Simulation summary

When Pd5Cu4La9O18 (P4/mmm) is calculated with r²SCAN, the net moment is 0.00 μB/formula unit.

When romarchite (stannous oxide) is calculated with r²SCAN, the net moment is 0.00 μB/formula unit.

When Np3Ru4In5 (P4/mmm) is calculated with PBE, the net moment is 9.19 μB/formula unit.

We ran HSE06+D3 on Sn2Sb2Se5 (P-3m1) and found that its net moment is 0.00 μB/formula unit.

We ran PBE+D3 on AuBe5-type Ni5Zr and found that its net moment is 0.5 μB/formula unit.

We ran r2SCAN+rVV10 on TcAg2I6 (R-3) and found that its net moment is 0.00 μB/formula unit.

When Nb5Sc4C4N5 (P63mc) is calculated with r²SCAN, the net moment is 0.00 μB/formula unit.

We ran r²SCAN on AlZnP2N5 (Cm) and found that its net moment is 0.00 μB/formula unit.

When Nb2Cr3Fe3Li4O16 (Cm) is calculated with r2SCAN+U, the net moment is 8.00 μB/formula unit.

We ran r2SCAN+rVV10 on lanthanum sulfide chloride (F-43m) and found that its net moment is 0.00 μB/formula unit.

When Ba3Br4Cl4 (C2/m) is calculated with r2SCAN+rVV10, the net moment is 0.00 μB/formula unit.

When Na3Ba2Cu2 (Cmmm) is calculated with rev-vdW-DF2, the net moment is 0.00 μB/formula unit.

We ran HSE06+D3 on Sc2O2ICl (Pmmn) and found that its net moment is 0.00 μB/formula unit.

When Al2SbAs (Pmm2) is calculated with r2SCAN+rVV10, the net moment is 0.00 μB/formula unit.

We ran PBE+D3 on Ca2Na (R-3m) and found that its net moment is 0.00 μB/formula unit.

When Bi3K3O8 (Pm) is calculated with r2SCAN+D3, the net moment is 0.00 μB/formula unit.